Computed values

B<sub>2</sub>AsSb (P-4m2) by rSCAN → unit-cell volume (4 atoms) 63.42 Å³
SnGeTe<sub>2</sub> (R-3m) by DFT (LDA) → unit-cell volume (hexagonal axes) 334.9 Å³, number of formula units Z 3
Ba<sub>2</sub>ZrMoO<sub>6</sub> (Fm-3m) by DFT-PBEsol → unit-cell volume 553.3 Å³, number of formula units Z 4
Li2NiSnO4 (P2/m) by r2SCAN+U → unit-cell volume 78.00 Å³, number of atoms in the cell 8
Pb2CdSnSe4 (R3m) by AM05 → unit-cell volume (hexagonal axes, 24 atoms) 647.5 Å³, volume per atom 26.98 Å³
Sr<sub>4</sub>ZnAu (P4/mmm) by DFT-HSE06 → unit-cell volume (6 atoms) 242.4 Å³
tetragonal double perovskite Sr<sub>2</sub>ZnWO<sub>6</sub> by DFT (LDA) → unit-cell volume (20 atoms) 238.3 Å³
RbBeSb (P-6m2) by DFT-HSE06 → unit-cell volume 89.19 Å³, number of atoms in the cell 3
PbO (P6<sub>3</sub>/mmc) by DFT-PBEsol (remark: doubtful) → unit-cell volume 68.29 Å³, number of atoms in the cell 4
Au<sub>5</sub>InF<sub>8</sub> (R-3m) by DFT-PBEsol → unit-cell volume (hexagonal axes, 42 atoms) 655.5 Å³
AlN (P63/mmc) by DFT (LDA) → unit-cell volume (Z = 2) 57.58 Å³
Cs<sub>2</sub>TiS<sub>6</sub> (C2/c) by r2SCAN+rVV10 → unit-cell volume (Z = 4) 1022 Å³
Pt2Ga3 (P-3m1) by r2SCAN+rVV10 → unit-cell volume (5 atoms) 80.90 Å³
wolframite InNbO<sub>4</sub> by optB88-vdW → unit-cell volume (Z = 2) 148.0 Å³
K2NiCl4 (I4/mmm) by DFT-r2SCAN → unit-cell volume 359.4 Å³, number of formula units Z 2
Ni<sub>2</sub>Sn<sub>2</sub>Al (P-3m1) by PET-OMat-S (machine-learned potential) → unit-cell volume 85.86 Å³, number of formula units Z 1
TiNbRu<sub>3</sub>Ag (Amm2) by optB88-vdW → unit-cell volume (12 atoms) 184.5 Å³
Sc<sub>15</sub>InTa<sub>16</sub>O<sub>64</sub> (C2) by DFT-r2SCAN → unit-cell volume 2241 Å³, number of atoms in the cell 192
MnPt<sub>12</sub>Sn<sub>3</sub> (P4/mmm) by DFT-r2SCAN → unit-cell volume (16 atoms) 255.8 Å³, volume per atom 15.99 Å³
Mg<sub>3</sub>H<sub>2</sub>Cl<sub>4</sub> (I4/mmm) by DFT-PBEsol → unit-cell volume (Z = 2) 385.4 Å³
SrZnAlSi2 (P3m1) by DFT-PBE → unit-cell volume (5 atoms) 113.0 Å³
clerite (MnSb<sub>2</sub>S<sub>4</sub>) by r2SCAN+rVV10 → unit-cell volume 625.0 Å³, number of atoms in the cell 28
HgZn<sub>2</sub>Se<sub>3</sub> (Cc) by DFT-r2SCAN → unit-cell volume (Z = 4) 592.8 Å³
MgLaCu<sub>2</sub> (R-3m) by DFT-r2SCAN → unit-cell volume (hexagonal axes, Z = 3) 250.9 Å³